First-principles data

Crystal & Space group & Functional & Remark & Result \\
\hline
SrGe2F6 & C2/m & r2SCAN+rVV10 & has imaginary modes & most imaginary phonon frequency -22 cm-1; highest phonon frequency 590 cm-1; highest longitudinal phonon frequency at gamma 588 cm-1 \\
Cs3SnF7 & P4/mbm & r2SCAN & has imaginary modes & most imaginary phonon frequency -20 cm-1; highest phonon frequency 585 cm-1; highest longitudinal phonon frequency at gamma 583 cm-1 \\
Br1 Cl1 Ni2 Se2 & Pmm2 & r2SCAN+rVV10 & has imaginary modes & most imaginary phonon frequency -171 cm-1; highest phonon frequency 326 cm-1 \\
Ba2 Ca1 Co2 O6 & R$\bar{3}$m & r2SCAN+U & has imaginary modes & most imaginary phonon frequency -122 cm-1; highest phonon frequency 795 cm-1; highest longitudinal phonon frequency at gamma 774 cm-1 \\
F5 In1 Zr1 & C2/c & r2SCAN & has imaginary modes & most imaginary phonon frequency -52 cm-1; highest phonon frequency 622 cm-1; highest longitudinal phonon frequency at gamma 622 cm-1 \\
CaBiO3 & P21/c & r2SCAN & has imaginary modes & most imaginary phonon frequency -67 cm-1; highest phonon frequency 597 cm-1; highest longitudinal phonon frequency at gamma 582 cm-1 \\
Zr(HPO$_3$)$_2$ (zirconium phosphite) & P$\bar{3}$m1 & r2SCAN+rVV10 & has imaginary modes & most imaginary phonon frequency -32 cm-1; highest phonon frequency 2531 cm-1; highest longitudinal phonon frequency at gamma 2531 cm-1 \\
In4 S5 Se1 & Pmmn & r2SCAN+rVV10 & has imaginary modes & most imaginary phonon frequency -34 cm-1; highest phonon frequency 391 cm-1 \\